Computed values

YPdAg (Cmcm)
functional: r2SCAN+rVV10
ω$_{p}$ (E ∥ a): 4.77 eV
plasma frequency along the b axis: 3.62 eV
plasma frequency for light polarized along c: 4.35 eV
ω$_{p}$ (maximum over directions): 4.77 eV

La$_{5}$Bi$_{4}$Te (Immm)
functional: r2SCAN+rVV10
ω$_{p}$ (E ∥ a): 2.64 eV
plasma frequency along the b axis: 2.73 eV
plasma frequency for light polarized along c: 2.47 eV
ω$_{p}$ (maximum over directions): 2.73 eV